1. LiLaO2 [#14]: r²SCAN phonon entropy Sph(50 K) 5.2 J/(mol K), phonon entropy Sph(100 K) 20.8 J/(mol K), phonon entropy Sph(200 K) 56.4 J/(mol K), phonon entropy Sph(298 K) 86.4 J/(mol K), phonon entropy Sph(600 K) 148.8 J/(mol K), phonon entropy Sph(1000 K) 198.0 J/(mol K)
2. CaGeO3 [#15]: r²SCAN phonon entropy Sph(50 K) 5.5 J/(mol K), phonon entropy Sph(100 K) 23.0 J/(mol K), phonon entropy Sph(200 K) 63.0 J/(mol K), phonon entropy Sph(298 K) 96.5 J/(mol K), phonon entropy Sph(600 K) 170.5 J/(mol K), phonon entropy Sph(1000 K) 230.5 J/(mol K) [experimental value: CaGeO3 (triclinic, P-1): standard entropy = 87.4 J/(mol K) (298 K)]
3. Fe2Al3Si [#227]: r²SCAN phonon entropy Sph(50 K) 3.6 J/(mol K), phonon entropy Sph(100 K) 24.0 J/(mol K), phonon entropy Sph(200 K) 82.8 J/(mol K), phonon entropy Sph(298 K) 130.8 J/(mol K), phonon entropy Sph(600 K) 228.0 J/(mol K), phonon entropy Sph(1000 K) 302.4 J/(mol K)
4. ordered Sr0.5Ca0.5Te [#166]: r2SCAN+rVV10 phonon entropy Sph(50 K) 13.2 J/(mol K), phonon entropy Sph(100 K) 35.6 J/(mol K), phonon entropy Sph(200 K) 66.2 J/(mol K), phonon entropy Sph(298 K) 85.2 J/(mol K), phonon entropy Sph(600 K) 119.6 J/(mol K), phonon entropy Sph(1000 K) 145.0 J/(mol K)
5. BaCu2O3 [#65]: r²SCAN phonon entropy Sph(50 K) 13.2 J/(mol K), phonon entropy Sph(100 K) 45.0 J/(mol K), phonon entropy Sph(200 K) 105.6 J/(mol K), phonon entropy Sph(298 K) 153.0 J/(mol K), phonon entropy Sph(600 K) 247.8 J/(mol K), phonon entropy Sph(1000 K) 322.2 J/(mol K)
6. PrCr2Si2C [P4/mmm]: r²SCAN phonon entropy Sph(50 K) 6.0 J/(mol K), phonon entropy Sph(100 K) 30.0 J/(mol K), phonon entropy Sph(200 K) 86.4 J/(mol K), phonon entropy Sph(298 K) 133.2 J/(mol K), phonon entropy Sph(600 K) 228.6 J/(mol K), phonon entropy Sph(1000 K) 302.4 J/(mol K)
7. NaInTe2 [#140]: r2SCAN+rVV10 phonon entropy Sph(50 K) 41.2 J/(mol K), phonon entropy Sph(100 K) 90.8 J/(mol K), phonon entropy Sph(200 K) 153.6 J/(mol K), phonon entropy Sph(298 K) 192.0 J/(mol K), phonon entropy Sph(600 K) 261.2 J/(mol K), phonon entropy Sph(1000 K) 311.6 J/(mol K)
8. Sc5Sb4Te [#87]: r2SCAN+rVV10 phonon entropy Sph(50 K) 39 J/(mol K), phonon entropy Sph(100 K) 125 J/(mol K), phonon entropy Sph(200 K) 264 J/(mol K), phonon entropy Sph(298 K) 356 J/(mol K), phonon entropy Sph(600 K) 526 J/(mol K), phonon entropy Sph(1000 K) 652 J/(mol K)
9. BaMo2O2(P2O7)2 [#14]: r2SCAN+U phonon entropy Sph(50 K) 39 J/(mol K), phonon entropy Sph(100 K) 120 J/(mol K), phonon entropy Sph(200 K) 276 J/(mol K), phonon entropy Sph(298 K) 409 J/(mol K), phonon entropy Sph(600 K) 715 J/(mol K), phonon entropy Sph(1000 K) 980 J/(mol K)
10. PdAlCr4S8 [#119]: r²SCAN phonon entropy Sph(50 K) 21 J/(mol K), phonon entropy Sph(100 K) 83 J/(mol K), phonon entropy Sph(200 K) 224 J/(mol K), phonon entropy Sph(298 K) 337 J/(mol K), phonon entropy Sph(600 K) 564 J/(mol K), phonon entropy Sph(1000 K) 739 J/(mol K)
11. Ba4Cu2O7 [#14]: r²SCAN phonon entropy Sph(50 K) 31 J/(mol K), phonon entropy Sph(100 K) 105 J/(mol K), phonon entropy Sph(200 K) 240 J/(mol K), phonon entropy Sph(298 K) 344 J/(mol K), phonon entropy Sph(600 K) 552 J/(mol K), phonon entropy Sph(1000 K) 714 J/(mol K)
12. Ba4PtO6 [R-3c]: r²SCAN phonon entropy Sph(50 K) 35 J/(mol K), phonon entropy Sph(100 K) 103 J/(mol K), phonon entropy Sph(200 K) 220 J/(mol K), phonon entropy Sph(298 K) 309 J/(mol K), phonon entropy Sph(600 K) 486 J/(mol K), phonon entropy Sph(1000 K) 624 J/(mol K)
13. Ba3Zn2P4 [#12]: r2SCAN+rVV10 phonon entropy Sph(50 K) 40.5 J/(mol K), phonon entropy Sph(100 K) 119.7 J/(mol K), phonon entropy Sph(200 K) 242.1 J/(mol K), phonon entropy Sph(298 K) 324.0 J/(mol K), phonon entropy Sph(600 K) 475.2 J/(mol K), phonon entropy Sph(1000 K) 589.5 J/(mol K)
14. Ti3GeO8 [#21]: r²SCAN phonon entropy Sph(50 K) 6 J/(mol K), phonon entropy Sph(100 K) 34 J/(mol K), phonon entropy Sph(200 K) 114 J/(mol K), phonon entropy Sph(298 K) 190 J/(mol K), phonon entropy Sph(600 K) 364 J/(mol K), phonon entropy Sph(1000 K) 508 J/(mol K)
15. FeCoAs [#189]: r²SCAN phonon entropy Sph(50 K) 6.3 J/(mol K), phonon entropy Sph(100 K) 26.1 J/(mol K), phonon entropy Sph(200 K) 63.3 J/(mol K), phonon entropy Sph(298 K) 90.0 J/(mol K), phonon entropy Sph(600 K) 140.1 J/(mol K), phonon entropy Sph(1000 K) 177.9 J/(mol K)
16. Ba2TaWO6 [#225]: r2SCAN+U phonon entropy Sph(50 K) 19 J/(mol K), phonon entropy Sph(100 K) 68 J/(mol K), phonon entropy Sph(200 K) 163 J/(mol K), phonon entropy Sph(298 K) 238 J/(mol K), phonon entropy Sph(600 K) 393 J/(mol K), phonon entropy Sph(1000 K) 516 J/(mol K)
17. La2MgNbO6 [P21/c]: r²SCAN phonon entropy Sph(50 K) 15 J/(mol K), phonon entropy Sph(100 K) 55 J/(mol K), phonon entropy Sph(200 K) 143 J/(mol K), phonon entropy Sph(298 K) 217 J/(mol K), phonon entropy Sph(600 K) 372 J/(mol K), phonon entropy Sph(1000 K) 495 J/(mol K)
18. AgCuVO4 [#62]: r²SCAN phonon entropy Sph(50 K) 18.2 J/(mol K), phonon entropy Sph(100 K) 53.9 J/(mol K), phonon entropy Sph(200 K) 118.3 J/(mol K), phonon entropy Sph(298 K) 168.7 J/(mol K), phonon entropy Sph(600 K) 274.4 J/(mol K), phonon entropy Sph(1000 K) 359.1 J/(mol K)
19. Ta2Ni3S8 [Pbam]: r²SCAN phonon entropy Sph(50 K) 23 J/(mol K), phonon entropy Sph(100 K) 83 J/(mol K), phonon entropy Sph(200 K) 213 J/(mol K), phonon entropy Sph(298 K) 318 J/(mol K), phonon entropy Sph(600 K) 529 J/(mol K), phonon entropy Sph(1000 K) 690 J/(mol K)
20. Ti4GeN3 [#194]: r²SCAN phonon entropy Sph(50 K) 5.6 J/(mol K), phonon entropy Sph(100 K) 28.0 J/(mol K), phonon entropy Sph(200 K) 89.6 J/(mol K), phonon entropy Sph(298 K) 144.8 J/(mol K), phonon entropy Sph(600 K) 265.6 J/(mol K), phonon entropy Sph(1000 K) 363.2 J/(mol K)
21. Ag2In2Se3S [#5]: r2SCAN+rVV10 phonon entropy Sph(50 K) 74.4 J/(mol K), phonon entropy Sph(100 K) 154.4 J/(mol K), phonon entropy Sph(200 K) 268.0 J/(mol K), phonon entropy Sph(298 K) 342.4 J/(mol K), phonon entropy Sph(600 K) 478.4 J/(mol K), phonon entropy Sph(1000 K) 579.2 J/(mol K)
22. CsV3O6(SeO3)2 [#173]: r²SCAN phonon entropy Sph(50 K) 38 J/(mol K), phonon entropy Sph(100 K) 104 J/(mol K), phonon entropy Sph(200 K) 243 J/(mol K), phonon entropy Sph(298 K) 360 J/(mol K), phonon entropy Sph(600 K) 621 J/(mol K), phonon entropy Sph(1000 K) 837 J/(mol K)
23. CdGaON [#29]: r²SCAN phonon entropy Sph(50 K) 8.8 J/(mol K), phonon entropy Sph(100 K) 26.8 J/(mol K), phonon entropy Sph(200 K) 61.2 J/(mol K), phonon entropy Sph(298 K) 89.6 J/(mol K), phonon entropy Sph(600 K) 150.0 J/(mol K), phonon entropy Sph(1000 K) 198.8 J/(mol K)
24. ordered AlSb0.5P0.5 [#122]: r2SCAN+rVV10 phonon entropy Sph(50 K) 5.0 J/(mol K), phonon entropy Sph(100 K) 15.8 J/(mol K), phonon entropy Sph(200 K) 36.4 J/(mol K), phonon entropy Sph(298 K) 52.6 J/(mol K), phonon entropy Sph(600 K) 84.8 J/(mol K), phonon entropy Sph(1000 K) 109.6 J/(mol K)